First-principles data

Compound	Symmetry	Functional	Result
F6 Ti1 Tl3	Fm-3m, cubic	SevenNet-l3i5 (machine-learned potential)	conventional cell volume (40 atoms) 808.0 Å³
Al2 As2 Ca1	R-3m, rhombohedral	PBEsol	unit cell volume (hexagonal axes, Z = 3) 344.2 Å³
Tb2Ni6Ge5	I4/mmm	PBE	conventional cell volume (Z = 2) 405.9 Å³
KGeSiH	P63mc	r²SCAN	unit-cell volume 167.4 Å³; number of formula units Z 2
BaSbAs	P3m1	AM05	volume of the conventional unit cell (Z = 1) 94.92 Å³; volume per atom 31.64 Å³
Ga2 O7 Si2	P2_1/c, monoclinic	r²SCAN	unit cell volume (Z = 2) 240.9 Å³
Al5 Co2 Ir4 Ni2 Sc3	Pm, monoclinic	SevenNet-0 (machine-learned potential)	conventional cell volume (16 atoms) 226.0 Å³
Co6 Cu3 Se8	P-4m2, tetragonal	r²SCAN	cell volume V 334.9 Å³; number of formula units Z 1
F6 K1 Pu1 Rb1	P-31c, trigonal	r²SCAN	cell volume 391.5 Å³; number of atoms in the cell 18; volume per atom 21.75 Å³
Ca1 Mg1 Zn1	Amm2, orthorhombic	r²SCAN	cell volume V (Z = 8) 569.0 Å³
Ir2 Nb1 Rh1	P4/mmm, tetragonal	HSE06	unit cell volume 57.89 Å³; number of formula units Z 1
NiAs-type CoS	P6_3/mmc, hexagonal	PET-OMat-S (machine-learned potential)	conventional cell volume (4 atoms) 50.17 Å³; volume per atom 12.54 Å³
C14 TiZn2	P6_3/mmc, hexagonal	r²SCAN	cell volume (12 atoms) 177.0 Å³
Ni4 O8 Si1 Ti1	F-43m, cubic	PBEsol	volume of the conventional unit cell (Z = 4) 540.8 Å³; volume per atom 9.656 Å³
Ag2 O4 Pb1 V1	P-6m2, hexagonal	PET-OMat-S (machine-learned potential)	unit cell volume (8 atoms) 132.6 Å³; volume per atom 16.57 Å³
Ag1 Al2 Cu1 S4	I-42m, tetragonal	r²SCAN	volume of the conventional unit cell 314.4 Å³; number of atoms in the cell 16